First-principles data

crystal; symmetry; functional; result
C5H5NCl2; P21/m, no. 11; r2SCAN+rVV10; "electric field gradient Vzz at N 2.25 ×10²¹ V/m²; EFG asymmetry parameter η at the N site 0.68; N quadrupolar coupling constant CQ (absolute value) 1.11 MHz; highest nuclear quadrupole resonance frequency of nitrogen 1.02 MHz"
AgPuSnCl6; P-31c; r2SCAN+U; "electric field gradient Vzz at Ag 0.35 ×10²¹ V/m²; EFG asymmetry parameter η at the Ag site 0.86; electric field gradient Vzz at Sn -0.54 ×10²¹ V/m²; EFG asymmetry parameter η at the Sn site 0.30; electric field gradient Vzz at Cl 7.16 ×10²¹ V/m²; EFG asymmetry parameter η at the Cl site 0.79"
FrSb(PO4)2; P-3, no. 147; r2SCAN; "electric field gradient Vzz at Fr 11.0 ×10²¹ V/m²; EFG asymmetry parameter η at the Fr site 0.00; electric field gradient Vzz at Sb -0.099 ×10²¹ V/m²; EFG asymmetry parameter η at the Sb site 0.00; Sb quadrupolar coupling constant CQ (absolute value) 1.30 MHz; highest nuclear quadrupole resonance frequency of antimony 0.389 MHz"
CsLu5Se8; C2/m; r2SCAN+rVV10; "electric field gradient Vzz at Cs 7.79 ×10²¹ V/m²; EFG asymmetry parameter η at the Cs site 0.68; Cs quadrupolar coupling constant CQ (absolute value) 0.646 MHz; highest nuclear quadrupole resonance frequency of cesium 0.132 MHz"